DFT results

Q: What does r2SCAN meta-GGA give for Zn$_{3}$Ga$_{2}$Se$_{6}$ (space group R3, rhombohedral)?
A: The unit-cell volume (hexagonal axes, 33 atoms) is 790.0 Å³.

Q: What does GGA-PBEsol give for MnHfF6 (space group R-3)?
A: The unit-cell volume (hexagonal axes, Z = 3) is 411.1 Å³ and the volume per atom is 17.13 Å³.

Q: What does HSE06 hybrid DFT give for Al$_{2}$Ge$_{3}$O$_{9}$ (space group P2/m, monoclinic)?
A: The unit-cell volume is 532.6 Å³ and the number of formula units Z is 4.

Task: estimate the GGA-PBEsol result for Co$_{4}$PdCu (space group P$\bar{6}$, hexagonal).
Answer: unit-cell volume 67.94 Å³ and number of atoms in the cell 6

Q: What does r2SCAN meta-GGA give for MgGaBO4 (space group I-4)?
A: The unit-cell volume (Z = 2) is 148.0 Å³.

Q: What does r2SCAN meta-GGA give for ScKr2F7 (space group No. 99)?
A: The unit-cell volume (Z = 1) is 174.2 Å³.

Task: estimate the PET-OMat-S (machine-learned potential) result for W$_{3}$N (space group P6$_{3}$22, hexagonal).
Answer: unit-cell volume (8 atoms) 107.6 Å³ and volume per atom 13.45 Å³

Q: What does DFT-LDA give for ZrSnS$_{3}$Te (space group P3m1, trigonal)?
A: The unit-cell volume is 281.2 Å³ and the number of formula units Z is 2.

Task: estimate the HSE06 hybrid DFT result for Ca$_{3}$Al$_{3}$Sn$_{2}$VO$_{14}$ (space group P321, trigonal).
Answer: unit-cell volume (23 atoms) 286.3 Å³

Task: estimate the r2SCAN meta-GGA result for In$_{3}$GaN$_{2}$As$_{2}$ (space group Cm, monoclinic).
Answer: unit-cell volume 317.4 Å³, number of atoms in the cell 16 and volume per atom 19.84 Å³

Q: What does HISS give for BaSr$_{3}$SiGe$_{3}$ (space group Pmm2, orthorhombic)?
A: The unit-cell volume is 235.5 Å³ and the number of formula units Z is 1.

Task: estimate the revTPSS result for paramelaconite (Cu$_{4}$O$_{3}$).
Answer: unit-cell volume 332.4 Å³ and number of atoms in the cell 28

Q: What does r2SCAN+rVV10 give for Ge$_{2}$NbOF$_{7}$ (space group Pc, monoclinic)?
A: The unit-cell volume (Z = 2) is 364.1 Å³.

Task: estimate the r2SCAN+U result for LiTiCl$_{3}$ (space group P6$_{3}$22, hexagonal).
Answer: unit-cell volume (Z = 2) 212.5 Å³

Task: estimate the GGA-PBEsol result for La$_{9}$ThAl$_{2}$N$_{5}$ (space group P4/mmm, tetragonal).
Answer: unit-cell volume (Z = 1) 393.2 Å³

Q: What does DFT-LDA give for MgYPt2 (space group Fm-3m)?
A: The unit-cell volume (Z = 4) is 285.7 Å³ and the volume per atom is 17.86 Å³.

Q: What does HSEsol give for Ga2AlAs3 (space group C2)?
A: The unit-cell volume is 805.7 Å³, the number of formula units Z is 6 and the volume per atom is 22.38 Å³.

Q: What does GFN1-xTB (tight binding) give for Si$_{4}$GeSn$_{3}$ (space group R3m, rhombohedral)?
A: The unit-cell volume (hexagonal axes) is 624.4 Å³, the number of formula units Z is 3 and the volume per atom is 26.02 Å³.

Q: What does MACE-MPA-0+D3(BJ) (machine-learned potential) give for P$_{2}$TaNbO$_{8}$ (space group Immm, orthorhombic)?
A: The unit-cell volume (24 atoms) is 239.9 Å³.

Task: estimate the GGA-PBEsol result for TaNbMo$_{4}$ (space group F$\bar{4}$3m, cubic).
Answer: unit-cell volume 400.8 Å³, number of formula units Z 4 and volume per atom 16.70 Å³

Task: estimate the r2SCAN meta-GGA result for TaVO$_{5}$ (space group P4/nmm, tetragonal).
Answer: unit-cell volume 184.2 Å³ and number of atoms in the cell 14

Q: What does rev-vdW-DF2 give for TiMoSi$_{4}$ (space group F222, orthorhombic)?
A: The unit-cell volume (Z = 4) is 334.3 Å³.

Q: What does DFT-LDA give for RbK5P2 (space group No. 156)?
A: The unit-cell volume is 261.5 Å³ and the number of formula units Z is 1.

Q: What does r2SCAN meta-GGA give for Mg$_{2}$GeSiO$_{6}$ (space group P2$_{1}$/c, monoclinic)?
A: The unit-cell volume (20 atoms) is 172.7 Å³.